r2SCAN+U predicts that BaBe₂MnCl₈ (No. 148) has a V_zz at the Ba nucleus of 0.23 ×10²¹ V/m², a quadrupole asymmetry parameter for barium of 0.00, a magnitude of e²qQ/h at the Ba site of 1.31 MHz, a frequency of the uppermost Ba NQR line of 0.656 MHz, a V_zz at the Be nucleus of -0.032 ×10²¹ V/m² and a quadrupole asymmetry parameter for beryllium of 0.00.